FeCr2O4 in I41/amd by r²SCAN+U => iron electric field gradient (V_zz) 19.2 ×10²¹ V/m², (V_xx − V_yy)/V_zz at the Fe site 0.00, chromium electric field gradient (V_zz) -1.79 ×10²¹ V/m², (V_xx − V_yy)/V_zz at the Cr site 0.37, size of the Cr NMR quadrupolar coupling C_Q 6.48 MHz, highest-frequency Cr NQR line 3.31 MHz
FeNi2B (iron nickel boride) in No. 62 by r2SCAN => boron electric field gradient (V_zz) -0.37 ×10²¹ V/m², (V_xx − V_yy)/V_zz at the B site 0.73, size of the B NMR quadrupolar coupling C_Q 0.362 MHz, highest-frequency B NQR line 0.196 MHz
Sr8Rh3TiO16 (strontium rhodium titanium oxide) in No. 121 by r2SCAN => titanium electric field gradient (V_zz) 1.61 ×10²¹ V/m², (V_xx − V_yy)/V_zz at the Ti site 0.00, size of the Ti NMR quadrupolar coupling C_Q 9.59 MHz, highest-frequency Ti NQR line 2.06 MHz
CsLiUI6 (cesium lithium uranium iodide) in No. 163 by r²SCAN+U => cesium electric field gradient (V_zz) -4.05 ×10²¹ V/m², (V_xx − V_yy)/V_zz at the Cs site 0.00, size of the Cs NMR quadrupolar coupling C_Q 0.336 MHz, highest-frequency Cs NQR line 0.072 MHz, lithium electric field gradient (V_zz) 0.00 ×10²¹ V/m², iodine electric field gradient (V_zz) 14.2 ×10²¹ V/m²
AlSiO3 in No. 162 by r2SCAN => aluminum electric field gradient (V_zz) 0.21 ×10²¹ V/m², (V_xx − V_yy)/V_zz at the Al site 0.00, size of the Al NMR quadrupolar coupling C_Q 0.754 MHz, highest-frequency Al NQR line 0.226 MHz, silicon electric field gradient (V_zz) -4.04 ×10²¹ V/m², (V_xx − V_yy)/V_zz at the Si site 0.00
CaRu2Al2B in P4/mmm by r2SCAN => calcium electric field gradient (V_zz) -2.44 ×10²¹ V/m², (V_xx − V_yy)/V_zz at the Ca site 0.00, size of the Ca NMR quadrupolar coupling C_Q 2.41 MHz, highest-frequency Ca NQR line 0.516 MHz, ruthenium electric field gradient (V_zz) 8.93 ×10²¹ V/m², (V_xx − V_yy)/V_zz at the Ru site 0.47
W4SiB in No. 124 by r2SCAN => tungsten electric field gradient (V_zz) 13.8 ×10²¹ V/m², (V_xx − V_yy)/V_zz at the W site 0.84, silicon electric field gradient (V_zz) 3.15 ×10²¹ V/m², (V_xx − V_yy)/V_zz at the Si site 0.00, boron electric field gradient (V_zz) 1.08 ×10²¹ V/m², (V_xx − V_yy)/V_zz at the B site 0.00
La-Mg-Ga compound LaMg2Ga6 in No. 191 by r2SCAN => lanthanum electric field gradient (V_zz) -0.40 ×10²¹ V/m², (V_xx − V_yy)/V_zz at the La site 0.00, size of the La NMR quadrupolar coupling C_Q 2.01 MHz, highest-frequency La NQR line 0.430 MHz, magnesium electric field gradient (V_zz) 0.32 ×10²¹ V/m², (V_xx − V_yy)/V_zz at the Mg site 0.00
LaBe3As3 in Pnma by r2SCAN => lanthanum electric field gradient (V_zz) 4.86 ×10²¹ V/m², (V_xx − V_yy)/V_zz at the La site 0.34, size of the La NMR quadrupolar coupling C_Q 24.2 MHz, highest-frequency La NQR line 5.13 MHz
MnCo6Al5 in Cmmm by r2SCAN => manganese electric field gradient (V_zz) -1.09 ×10²¹ V/m², (V_xx − V_yy)/V_zz at the Mn site 0.35, size of the Mn NMR quadrupolar coupling C_Q 8.73 MHz, highest-frequency Mn NQR line 2.56 MHz
ZrSb2 (zirconium antimonide) in No. 140 by r2SCAN => zirconium electric field gradient (V_zz) -3.66 ×10²¹ V/m², (V_xx − V_yy)/V_zz at the Zr site 0.00, size of the Zr NMR quadrupolar coupling C_Q 15.6 MHz, highest-frequency Zr NQR line 4.68 MHz, antimony electric field gradient (V_zz) -19.5 ×10²¹ V/m², (V_xx − V_yy)/V_zz at the Sb site 0.81
La12Si6Bi in Im-3 by r2SCAN => lanthanum electric field gradient (V_zz) 9.14 ×10²¹ V/m², (V_xx − V_yy)/V_zz at the La site 0.19, size of the La NMR quadrupolar coupling C_Q 45.5 MHz, highest-frequency La NQR line 9.72 MHz, silicon electric field gradient (V_zz) -1.89 ×10²¹ V/m², (V_xx − V_yy)/V_zz at the Si site 0.18
Nb-Rh-Ga compound NbRhGa2 in No. 123 by r2SCAN => gallium electric field gradient (V_zz) -3.73 ×10²¹ V/m², (V_xx − V_yy)/V_zz at the Ga site 0.00, size of the Ga NMR quadrupolar coupling C_Q 15.4 MHz, highest-frequency Ga NQR line 7.71 MHz
Ti2Zn5Sn in Pbam by r2SCAN => titanium electric field gradient (V_zz) -0.08 ×10²¹ V/m², (V_xx − V_yy)/V_zz at the Ti site 0.21, size of the Ti NMR quadrupolar coupling C_Q 0.504 MHz, highest-frequency Ti NQR line 0.108 MHz, tin electric field gradient (V_zz) 20.5 ×10²¹ V/m², (V_xx − V_yy)/V_zz at the Sn site 0.12
LaBiScO2 (lanthanum bismuth scandium oxide) in No. 63 by r2SCAN => lanthanum electric field gradient (V_zz) -2.54 ×10²¹ V/m², (V_xx − V_yy)/V_zz at the La site 0.70, size of the La NMR quadrupolar coupling C_Q 12.6 MHz, highest-frequency La NQR line 2.57 MHz, bismuth electric field gradient (V_zz) -72.1 ×10²¹ V/m², (V_xx − V_yy)/V_zz at the Bi site 0.08
Pd-Ag-Au compound Pd4AgAu3 in No. 10 by r2SCAN => silver electric field gradient (V_zz) -2.10 ×10²¹ V/m², (V_xx − V_yy)/V_zz at the Ag site 0.96
La-Mg-Al compound La8MgAl2 in No. 71 by r2SCAN => magnesium electric field gradient (V_zz) 0.48 ×10²¹ V/m², (V_xx − V_yy)/V_zz at the Mg site 0.25, size of the Mg NMR quadrupolar coupling C_Q 2.33 MHz, highest-frequency Mg NQR line 0.689 MHz, aluminum electric field gradient (V_zz) 1.09 ×10²¹ V/m², (V_xx − V_yy)/V_zz at the Al site 0.50
La3SeS2 in P-3m1 by r²SCAN+rVV10 => selenium electric field gradient (V_zz) 0.54 ×10²¹ V/m², (V_xx − V_yy)/V_zz at the Se site 0.00, sulfur electric field gradient (V_zz) -0.13 ×10²¹ V/m², (V_xx − V_yy)/V_zz at the S site 0.00, size of the S NMR quadrupolar coupling C_Q 0.226 MHz, highest-frequency S NQR line 0.113 MHz
NbNi9Ge2 (niobium nickel germanide) in No. 123 by r2SCAN => niobium electric field gradient (V_zz) 2.82 ×10²¹ V/m², (V_xx − V_yy)/V_zz at the Nb site 0.00, size of the Nb NMR quadrupolar coupling C_Q 21.9 MHz, highest-frequency Nb NQR line 3.64 MHz, germanium electric field gradient (V_zz) 0.70 ×10²¹ V/m², (V_xx − V_yy)/V_zz at the Ge site 0.00
Ba2La3Ti3NbO15 in No. 158 by r2SCAN => niobium electric field gradient (V_zz) 8.24 ×10²¹ V/m², (V_xx − V_yy)/V_zz at the Nb site 0.00, size of the Nb NMR quadrupolar coupling C_Q 63.7 MHz, highest-frequency Nb NQR line 10.6 MHz
Nb-Rh-Al compound NbRhAl in No. 194 by r2SCAN => aluminum electric field gradient (V_zz) 0.69 ×10²¹ V/m², (V_xx − V_yy)/V_zz at the Al site 0.00, size of the Al NMR quadrupolar coupling C_Q 2.44 MHz, highest-frequency Al NQR line 0.732 MHz
perovskite LaTiO2N in No. 74 by r2SCAN => lanthanum electric field gradient (V_zz) 13.7 ×10²¹ V/m², (V_xx − V_yy)/V_zz at the La site 0.44, size of the La NMR quadrupolar coupling C_Q 68.3 MHz, highest-frequency La NQR line 14.4 MHz, titanium electric field gradient (V_zz) -5.30 ×10²¹ V/m², (V_xx − V_yy)/V_zz at the Ti site 0.20
V-W-Cr compound VW2Cr in No. 123 by r2SCAN => chromium electric field gradient (V_zz) 0.91 ×10²¹ V/m², (V_xx − V_yy)/V_zz at the Cr site 0.00, size of the Cr NMR quadrupolar coupling C_Q 3.31 MHz, highest-frequency Cr NQR line 1.65 MHz
MnNi12Cu3 in P4/mmm by r2SCAN => manganese electric field gradient (V_zz) -0.38 ×10²¹ V/m², (V_xx − V_yy)/V_zz at the Mn site 0.00, size of the Mn NMR quadrupolar coupling C_Q 3.01 MHz, highest-frequency Mn NQR line 0.904 MHz